DFT results

When BiHf4As2P (P-6m2, No. 187) is calculated with r²SCAN, the energy above hull (E_hull) is 79 meV atom⁻¹, the cohesive energy E_c is 5.57 eV/atom, the N(E_F) is 0.22 per eV per atom, the bare Sommerfeld coefficient is 4.08 mJ/(mol K²), the D_calc is 11.11 g/cm^3 and the spin-orbit-corrected formation energy per atom is -0.956 eV/atom.
When Ni5Ir (Amm2, No. 38) is calculated with PBEsol+DMFT, the Sommerfeld coefficient γ is 61.38 mJ/(mol K²).
We ran PBEsol+DMFT on AlTaTi2 (Fm-3m, No. 225) and found that its Sommerfeld coefficient γ is 9.564 mJ/(mol K²).
When RuBiAsO (P4/nmm) is calculated with r²SCAN, the energy above hull (E_hull) is 125 meV atom⁻¹, the cohesive energy E_c is 4.15 eV/atom, the N(E_F) is 0.31 per eV per atom, the bare Sommerfeld coefficient is 2.96 mJ/(mol K²), the D_calc is 9.47 g/cm^3 and the spin-orbit-corrected formation energy per atom is -0.477 eV/atom.
When Ga5Co2Ti (I4/mmm, No. 139) is calculated with r²SCAN, the energy above hull (E_hull) is 46 meV atom⁻¹, the cohesive energy E_c is 3.82 eV/atom, the N(E_F) is 0.47 per eV per atom, the bare Sommerfeld coefficient is 8.80 mJ/(mol K²) and the D_calc is 7.86 g/cm^3.
When In4HgTe3 (P2/c, No. 13) is calculated with r2SCAN+rVV10, the energy above hull (E_hull) is 42 meV atom⁻¹, the cohesive energy E_c is 2.65 eV/atom, the N(E_F) is 0.31 per eV per atom, the bare Sommerfeld coefficient is 5.76 mJ/(mol K²), the D_calc is 7.40 g/cm^3 and the spin-orbit-corrected formation energy per atom is -0.296 eV/atom.
We ran r²SCAN on SrCu5 (F-43m) and found that its energy above hull (E_hull) is 140 meV atom⁻¹, its cohesive energy E_c is 3.45 eV/atom, its N(E_F) is 0.53 per eV per atom, its bare Sommerfeld coefficient is 7.50 mJ/(mol K²) and its D_calc is 7.35 g/cm^3.
We ran PBEsol+DMFT on TaV2WC4 (R3m, No. 160) and found that its Sommerfeld coefficient γ is 8.152 mJ/(mol K²).
When Rb2MoO4 (C2/m) is calculated with r²SCAN, the heat capacity C_v at 50 K is 58.8 J/(mol K), the heat capacity C_v at 100 K is 93.8 J/(mol K), the heat capacity C_v at 200 K is 125.3 J/(mol K), the heat capacity C_v at 298 K is 141.4 J/(mol K), the heat capacity C_v at 600 K is 162.4 J/(mol K) and the heat capacity C_v at 1000 K is 169.4 J/(mol K).
We ran r²SCAN on Ga3Zn5La2 (Ibam, No. 72) and found that its energy above hull (E_hull) is 0.0 meV atom⁻¹, its cohesive energy E_c is 2.92 eV/atom, its N(E_F) is 0.28 per eV per atom, its bare Sommerfeld coefficient is 6.5 mJ/(mol K²) and its D_calc is 6.96 g/cm^3.
We ran r²SCAN on VTaNa2Se4 (P-6m2, No. 187) and found that its energy above hull (E_hull) is 49 meV atom⁻¹, its cohesive energy E_c is 4.20 eV/atom, its N(E_F) is 0.17 per eV per atom, its bare Sommerfeld coefficient is 3.28 mJ/(mol K²), its D_calc is 6.10 g/cm^3 and its spin-orbit-corrected formation energy per atom is -1.085 eV/atom.
When Sc6PdTe2 (P-62m) is calculated with r²SCAN, the energy above hull (E_hull) is 7 meV atom⁻¹, the cohesive energy E_c is 4.48 eV/atom, the N(E_F) is 1.02 per eV per atom, the bare Sommerfeld coefficient is 21.69 mJ/(mol K²), the D_calc is 5.24 g/cm^3 and the spin-orbit-corrected formation energy per atom is -0.825 eV/atom.
We ran r²SCAN on monoclinic SiP2O7 (P2_1/c, No. 14) and found that its heat capacity C_v at 50 K is 10 J/(mol K), its heat capacity C_v at 100 K is 40 J/(mol K), its heat capacity C_v at 200 K is 101 J/(mol K), its heat capacity C_v at 298 K is 143 J/(mol K), its heat capacity C_v at 600 K is 206 J/(mol K) and its heat capacity C_v at 1000 K is 231 J/(mol K).
When Cd2SrAs2 (P-3m1, No. 164) is calculated with r2SCAN+rVV10, the heat capacity C_v at 50 K is 55.5 J/(mol K), the heat capacity C_v at 100 K is 96.5 J/(mol K), the heat capacity C_v at 200 K is 116.5 J/(mol K), the heat capacity C_v at 298 K is 121.0 J/(mol K), the heat capacity C_v at 600 K is 123.5 J/(mol K) and the heat capacity C_v at 1000 K is 124.5 J/(mol K).
We ran PET-OMAD-S (machine-learned potential) on SnAgAu (F-43m, No. 216) and found that its lowest zone-center optical phonon frequency (negative if imaginary) is 108.9 1/cm, its average linear thermal expansion coefficient at 300 K is 17.29 ×10⁻⁶ K⁻¹, its mean Gruneisen parameter ⟨γ⟩ (300 K) is 2.383, its Cp (300 K) is 75.99 J/(mol K) and its entropy S at T = 298.15 K is 147.69 J/(mol K).
We ran PBEsol+DMFT on GaMn2C MAX phase (P6_3/mmc, No. 194) and found that its Sommerfeld coefficient γ is 106.04 mJ/(mol K²).